DFT results

MoZn7 (#225) was studied in r2SCAN meta-GGA, where its phonon-limited resistivity at 300 K along the best direction in r2SCAN, with any correction for spin-orbit coupling equals 17.24 μΩ cm.
ScRu2Al (#123) was studied in r2SCAN meta-GGA, where its phonon-limited resistivity at 300 K along the best direction in r2SCAN, with any correction for spin-orbit coupling equals 12.01 μΩ cm.